Calculated properties

Compound & Symmetry & System & Functional & Remark & Result \\
\hline
chondrodite Mg₅Si₂O₈F₂ & - & positive charge carriers (holes) & HSE06 + spin-orbit coupling & - & maximum S²σ/τ at 300 K 9.1 ×10¹⁰ W/(m K² s); maximum S²σ/τ at 600 K 12 ×10¹⁰ W/(m K² s); maximum S²σ/τ at 900 K 14 ×10¹⁰ W/(m K² s) \\
Pb₂Sb₂O₇ & No. 46 & n-type carriers & r²SCAN + spin-orbit coupling & - & maximum S²σ/τ at 300 K 6.9 ×10¹⁰ W/(m K² s); maximum S²σ/τ at 600 K 18 ×10¹⁰ W/(m K² s); maximum S²σ/τ at 900 K 29 ×10¹⁰ W/(m K² s) \\
brannerite-type ZnV₂O₆ & - & n-type carriers & HSE06 + spin-orbit coupling & - & maximum S²σ/τ at 300 K 25 ×10¹⁰ W/(m K² s); maximum S²σ/τ at 600 K 42 ×10¹⁰ W/(m K² s); maximum S²σ/τ at 900 K 49 ×10¹⁰ W/(m K² s) \\
α-KYW₂O₈ & - & positive charge carriers (holes) & r²SCAN + spin-orbit coupling & The holes are so heavy that they may hop rather than move in bands, which the calculation assumes & maximum S²σ/τ at 300 K 11 ×10¹⁰ W/(m K² s); maximum S²σ/τ at 600 K 14 ×10¹⁰ W/(m K² s); maximum S²σ/τ at 900 K 14 ×10¹⁰ W/(m K² s) \\
Sn₂Ta₂O₇ (tin tantalum oxide) & No. 227 & positive charge carriers (holes) & r²SCAN + spin-orbit coupling & The undoped crystal's own electrons and holes change the coefficient by 10 μV/K or more up to 10¹⁸ per cm³ at 900 K, and the second set's often at heavier doping and lower temperature too. Those values hang on the gap, and on giving electrons and holes the same relaxation time. r2SCAN usually makes a gap too narrow. HSE06 gives these bands a gap of 2.27 eV; The holes are so heavy that they may hop rather than move in bands, which the calculation assumes & maximum S²σ/τ at 300 K 13 ×10¹⁰ W/(m K² s); maximum S²σ/τ at 600 K 10 ×10¹⁰ W/(m K² s); maximum S²σ/τ at 900 K 7.9 ×10¹⁰ W/(m K² s) \\
SrSi2B2O8 & Pnma & holes & HSE06 + spin-orbit coupling & The holes are so heavy that they may hop rather than move in bands, which the calculation assumes & maximum S²σ/τ at 300 K 5.9 ×10¹⁰ W/(m K² s); maximum S²σ/τ at 600 K 7.9 ×10¹⁰ W/(m K² s); maximum S²σ/τ at 900 K 8.5 ×10¹⁰ W/(m K² s) \\
Ca₆Ge₂O & No. 225 & positive charge carriers (holes) & HSE06 + spin-orbit coupling & - & maximum S²σ/τ at 300 K 15 ×10¹⁰ W/(m K² s); maximum S²σ/τ at 600 K 34 ×10¹⁰ W/(m K² s); maximum S²σ/τ at 900 K 48 ×10¹⁰ W/(m K² s) \\
Zn₂GeSiP₄ & No. 82 & n-type carriers & HSE06 + spin-orbit coupling & - & (PF/τ)_max (300 K, abs(S) ≥ 100 μV/K) 5.2 ×10¹⁰ W/(m K² s); (PF/τ)_max (600 K, abs(S) ≥ 100 μV/K) 29 ×10¹⁰ W/(m K² s) \\
CaMgO₂ (calcium magnesium oxide) & No. 62 & positive charge carriers (holes) & HSE06 + spin-orbit coupling & - & maximum S²σ/τ at 300 K 25 ×10¹⁰ W/(m K² s); maximum S²σ/τ at 600 K 58 ×10¹⁰ W/(m K² s); maximum S²σ/τ at 900 K 76 ×10¹⁰ W/(m K² s) \\
natroxalate (Na₂C₂O₄) & - & positive charge carriers (holes) & r²SCAN + spin-orbit coupling & The holes are so heavy that they may hop rather than move in bands, which the calculation assumes & maximum S²σ/τ at 300 K 24 ×10¹⁰ W/(m K² s); maximum S²σ/τ at 600 K 20 ×10¹⁰ W/(m K² s) \\
Pb₂Bi₂Se₅ (lead bismuth selenide) & No. 164 & n-type carriers & HSE06 + spin-orbit coupling & - & maximum S²σ/τ at 300 K 1.6 ×10¹⁰ W/(m K² s); maximum S²σ/τ at 600 K 6.4 ×10¹⁰ W/(m K² s); maximum S²σ/τ at 900 K 20 ×10¹⁰ W/(m K² s) \\
Ta₂NiSe₅ (tantalum nickel selenide) & No. 63 & positive charge carriers (holes) & r²SCAN + spin-orbit coupling & The undoped crystal's own electrons and holes change the coefficient by 10 μV/K or more up to 10²⁰ per cm³ at 300 K, up to 10²¹ at 600 K and up to 10²¹ at 900 K, and the second set's often at heavier doping and lower temperature too. Those values, of which some even have their sign reversed, hang on the overlap, and on giving electrons and holes the same relaxation time. r2SCAN can close a real gap & maximum S²σ/τ at 300 K 5.5 ×10¹⁰ W/(m K² s); maximum S²σ/τ at 600 K 3.9 ×10¹⁰ W/(m K² s); maximum S²σ/τ at 900 K 1.4 ×10¹⁰ W/(m K² s) \\
Ga3AsSe3 & Cm & electrons & r²SCAN + spin-orbit coupling & The undoped crystal's own electrons and holes change the coefficient by 10 μV/K or more up to 10¹⁸ per cm³ at 900 K, and the second set's often at heavier doping and lower temperature too. Those values hang on the gap, and on giving electrons and holes the same relaxation time. r2SCAN usually makes a gap too narrow. HSE06 gives these bands a gap of 1.31 eV & maximum S²σ/τ at 300 K 6.2 ×10¹⁰ W/(m K² s); maximum S²σ/τ at 600 K 22 ×10¹⁰ W/(m K² s); maximum S²σ/τ at 900 K 44 ×10¹⁰ W/(m K² s) \\
4H-SnSe₂ & - & n-type carriers & r²SCAN + spin-orbit coupling & The undoped crystal's own electrons and holes change the coefficient by 10 μV/K or more up to 10¹⁸ per cm³ at 600 K and up to 10¹⁹ at 900 K, and the second set's often at heavier doping and lower temperature too. Those values hang on the gap, and on giving electrons and holes the same relaxation time. r2SCAN usually makes a gap too narrow. HSE06 gives these bands a gap of 1.03 eV & maximum S²σ/τ at 300 K 8.0 ×10¹⁰ W/(m K² s); maximum S²σ/τ at 600 K 22 ×10¹⁰ W/(m K² s); maximum S²σ/τ at 900 K 42 ×10¹⁰ W/(m K² s) \\
KMo₃Se₃ (potassium molybdenum selenide) & No. 176 & positive charge carriers (holes) & HSE06 + spin-orbit coupling & - & maximum S²σ/τ at 600 K 1.2 ×10¹⁰ W/(m K² s); maximum S²σ/τ at 900 K 0.21 ×10¹⁰ W/(m K² s) \\
Mg₂AlSbO₆ & No. 146 & n-type carriers & HSE06 + spin-orbit coupling & - & maximum S²σ/τ at 300 K 2.6 ×10¹⁰ W/(m K² s); maximum S²σ/τ at 600 K 7.2 ×10¹⁰ W/(m K² s); maximum S²σ/τ at 900 K 13 ×10¹⁰ W/(m K² s) \\